[DFT (r2SCAN)] orthorhombic Mn2Li2OTe2 in No. 63: total magnetic moment per formula unit = 0.00 μB
[DFT (r2SCAN)] tetragonal BiGd4SbN4 in No. 123 (remark: another spin order may be lower): magnetic moment = 24.56 μB per formula unit
[DFT (PBE)] tetragonal Gd2EuO4Br in No. 123: magnetic moment = 0.00 μB per formula unit
[rVV10] MnSeF in P3m1: magnetic moment = 4.00 μB/formula unit
[DFT (r2SCAN)] HfMnSn2 in Pbam: magnetic moment per formula unit = 0.00 μB
[r²SCAN+rVV10] trigonal manganese iron antimonide (Mn4Fe3Sb3) in No. 164 (remark: the magnetic order is undecided): total magnetic moment = 4.22 μB per formula unit
[r²SCAN+rVV10] CuBe2GaTe4 in I-42m: magnetic moment = 0.00 μB per formula unit
[r²SCAN+rVV10] rhombohedral Lu2CCl2 in No. 166: total magnetic moment = 0.00 μB per formula unit
[DFT (r2SCAN)] orthorhombic calcium tin arsenide (Ca5Sn2As6) in No. 55: magnetic moment = 0.00 μB per formula unit
[DFT (r2SCAN)] tetragonal strontium platinum antimonide (SrPt2Sb2) in No. 129: total spin moment = 0.00 μB per formula unit
[r²SCAN+rVV10] rhombohedral rubidium sodium copper antimonide (Rb3Na2CuSb2) in No. 166: magnetic moment = 0.00 μB/formula unit
[DFT (r2SCAN)] trigonal ScKRb2As2O6 in No. 164: magnetic moment = 0.00 μB per formula unit